| crystal | symmetry | theory | result |
|---|---|---|---|
| Rb2LaScS4 | P2/m | DD-RSH-CAM+SOC | theoretical min. direct gap 3.681 eV |
| BiHSe2O6 | Cc, #9 | r2SCAN+rVV10 | in-plane electron mass 1.3 mₑ; n-type DOS effective mass 3.7 mₑ; effective conduction band density of states (300 K) 1.8e+20 per cm³; ΔE to next CB 0.19 eV; hole effective mass mh* 3.6 mₑ; in-plane hole effective mass 2.5 mₑ |
| In3AgPd2Y3 | P-62m, #189 | r2SCAN | maximum ρλ over the transport axes 29.7 ×10⁻¹⁶ Ω m² |
| TaTeSe | P21/m, #11 | r2SCAN+rVV10 | Fermi-level DOS projected onto Ta 5d orbitals (per eV per Ta atom) 1.09; Fermi-level DOS projected onto Te 5s orbitals (per eV per Te atom) 0.010; Fermi-level DOS projected onto Te 5p orbitals (per eV per Te atom) 0.20; Fermi-level DOS projected onto Se 4p orbitals (per eV per Se atom) 0.21 |